tetragonal Ca1 N1 Ni1 in P4$_2$/mmc, no. 131 | PBEsol | conventional cell volume: 85.78 Å³ | number of formula units Z: 2
rhombohedral Bi1 Pb1 Y2 Zn1 in R3m, no. 160 | r2SCAN | conventional cell volume (hexagonal axes): 409.9 Å³ | number of formula units Z: 3
monoclinic Ba1 Ga2 Ge2 O8 in P2$_1$/c, no. 14 | r2SCAN+rVV10 | conventional cell volume (52 atoms): 803.9 Å³
cubic Cr1 Fe16 Mo3 Rh4 in P-43m, no. 215 | MACE-MPA-0 (machine-learned potential) | conventional cell volume (Z = 1): 292.9 Å³ | volume per atom: 12.20 Å³
Pt in Fm-3m | PBE | unit cell volume: 62.34 Å³ | number of atoms in the cell: 4
LaAu2Al in Pnma | r2SCAN | unit-cell volume (Z = 4): 347.7 Å³
monoclinic Na2 O7 Si3 in C2/c, no. 15 | r2SCAN | unit cell volume (48 atoms): 486.2 Å³ | volume per atom: 10.13 Å³
rhombohedral Cu1 In1 Te2 in R3m, no. 160 | PBEsol | cell volume (hexagonal axes, Z = 3): 353.8 Å³ | volume per atom: 29.48 Å³
MgCdZn2Te4 in Cm | LDA | volume of the conventional unit cell (16 atoms): 482.9 Å³
orthorhombic Hf3 N2 Ti1 in Amm2, no. 38 | r2SCAN | conventional cell volume (12 atoms): 174.5 Å³ | volume per atom: 14.54 Å³
tetragonal O5 Si1 Ti2 in I4$_1$/amd, no. 141 | r2SCAN | unit cell volume (32 atoms): 372.5 Å³
monoclinic Co1 Mg2 O6 Sr3 in C2, no. 5 | r2SCAN+rVV10 | unit-cell volume: 361.7 Å³ | number of atoms in the cell: 24